Within r2SCAN+rVV10, a Se_N center in H-phase Ti2AlN (1/8 substitution) is found to have a substitutional energy of 5.1 eV. Within DFT (LDA), a Cl_O center in Mg3ZnO4 (magnesium zinc oxide) (P-43m) (1/16 substitution) (remark: doubtful: it includes the strain energy of another functional's geometry) is found to have a substitutional energy of 3.7 eV. Within optB88-vdW, an Al_Sb center (3-fold site) in Sb2AsS2 (C2/m) (1/12 substitution) (remark: doubtful: it includes the strain energy of another functional's geometry) is found to have a substitutional energy of -0.4 eV. Within optB88-vdW, Pd substituting for Ge in thortveitite-type In2Ge2O7 (C2/m) (1 in 6) (remark: doubtful: it includes the strain energy of another functional's geometry) is found to have a substitutional energy of 5.9 eV. A Pb_Bi center in Rh-Pd-Bi compound RhPdBi4 (P4/mmm) (1/16 substitution) was studied in BEEF-vdW (remark: doubtful: it includes the strain energy of another functional's geometry), where its substitutional energy equals 0.3 eV. Within DFT-r2SCAN, a Sn_Al center in Sr-Sc-Pd-Al compound SrScPd2Al (I-4m2) (1/5 substitution) is found to have a substitutional energy of -0.1 eV. P substituting for S (site 1 of 2) in AuAgS4 (P2/c) (1 in 16) was studied in DFT-HSE06 (remark: doubtful: it includes the strain energy of another functional's geometry), where its substitutional energy equals 0.8 eV. A Ca_Hf center in 1T-hafnium ditelluride (P-3m1) (1/9 substitution) was studied in PET-OMat-S (machine-learned potential) (remark: doubtful: it includes the strain energy of another functional's geometry), where its substitutional energy equals 0.1 eV. Within DFT-HSE06, Ge substituting for P (site 2 of 6) in WMo3P6As2 (Cm) (1 in 18) is found to have a substitutional energy of 1.2 eV. A Ca_Zn center in chalcopyrite zinc tin arsenide (1/8 substitution) was studied in DFT-r2SCAN, where its substitutional energy equals -0.6 eV. Within r2SCAN+D3(BJ)-ATM, a N_O center (next to 2 Cu) in YCuO3 (yttrium copper oxide) (Pbcm) (1/24 substitution) is found to have a substitutional energy of 4.2 eV. Within rMS-RPBEl, Zn substituting for Si in B20 NiSi (P213) (1 in 16) (remark: doubtful: it includes the strain energy of another functional's geometry) is found to have a substitutional energy of -0.7 eV. Al substituting for Ga (site 1 of 3) in Sr2Pd3AuGa4 (P-4m2) (1 in 16) was studied in MACE-MPA-0 (machine-learned potential), where its substitutional energy equals -0.1 eV. Within r2SCAN+rVV10, a Mo_Hf center in 1T-hafnium diselenide (P-3m1) (1/9 substitution) is found to have a substitutional energy of 3.6 eV. Within DFT-PBEsol, an O_Cl center in Rb2AgCoCl6 (rubidium silver cobalt chloride) (Fm-3m) (1/24 substitution) (remark: doubtful) is found to have a substitutional energy of 0.7 eV. An Al_Si center in TiRuSi (titanium ruthenium silicide) (Pnma) (1/8 substitution) was studied in mBEEF (remark: doubtful: it includes the strain energy of another functional's geometry), where its substitutional energy equals 1.0 eV. Within DFT-PBEsol, a Si_Sb center (site 3 of 4) in In5Ga2Sb7 (indium gallium antimonide) (I-4m2) (1/14 substitution) is found to have a substitutional energy of 0.9 eV. A Sb_Te center (site 1 of 3) in Ga4Al4Te3Se5 (P3m1) (1/9 substitution) was studied in r2SCAN+rVV10 (remark: doubtful: it includes the strain energy of another functional's geometry), where its substitutional energy equals 1.4 eV. Within N12, a Zn_Al center in Zr3CuAl3Si2 (zirconium copper aluminum silicide) (P31m) (1/9 substitution) (remark: doubtful: it includes the strain energy of another functional's geometry) is found to have a substitutional energy of 0.3 eV. Within DFT-PBEsol, a Na_Hf center (4-fold site) in Hf3Ge2 (hafnium germanide) (P4/mbm) (1/18 substitution) is found to have a substitutional energy of 2.3 eV. Within DFT-PBEsol, a Zn_Al center in Ti5Al2C3 MAX phase (1/8 substitution) is found to have a substitutional energy of 0.7 eV. A Be_Li center in Li-Zr-Pd-Al compound LiZrPdAl (F-43m) (1/8 substitution) was studied in PET-OMAD-S (machine-learned potential), where its substitutional energy equals 0.5 eV. Within AM05, an As_P center in Ag2HPS4 (P1) (1/4 substitution) (remark: doubtful: it includes the strain energy of another functional's geometry) is found to have a substitutional energy of 1.0 eV. Within r2SCAN+rVV10, a Fe_Mn center in a sheet of Mn2CoO6 (manganese cobalt oxide) (1/8 substitution) is found to have a substitutional energy of 2.0 eV. Ni substituting for Ta in wolframite-type ScTaO4 (P2/c) (1 in 4) was studied in r2SCAN+rVV10, where its substitutional energy equals 10.7 eV. Nb substituting for V in Ta5VSn2 (P-4m2) (1 in 4) was studied in DFT-r2SCAN, where its substitutional energy equals -0.4 eV. Within DFT-HSE06, Fe substituting for Co in U2Co2Al (P4/mbm) (1 in 12) (remark: doubtful: it includes the strain energy of another functional's geometry) is found to have a substitutional energy of 0.6 eV. Zr substituting for Ta (site 1 of 2) in Ta3V2CN4 (P-6m2) (1 in 12) was studied in DFT-HSE06, where its substitutional energy equals 0.6 eV. A Pb_Tl center in ScTlGeBr6 (P312) (1/6 substitution) was studied in DFT-PBEsol, where its substitutional energy equals 1.6 eV. A Hf_W center in Ta-W compound Ta3W (P4/mmm) (1/8 substitution) was studied in optB88-vdW (remark: doubtful: it includes the strain energy of another functional's geometry), where its substitutional energy equals 0.4 eV. Within SCAN+rVV10, a Br_F center (1-fold site) in cesium tetrafluoroantimonate(III) (C2) (1/16 substitution) (remark: doubtful: it includes the strain energy of another functional's geometry) is found to have a substitutional energy of 2.5 eV. A Fe_Cu center (next to 6 Ag and 6 Cu) in Ag-Cu compound Ag2Cu3 (P42/m) (1/18 substitution) was studied in DFT-r2SCAN, where its substitutional energy equals 0.8 eV.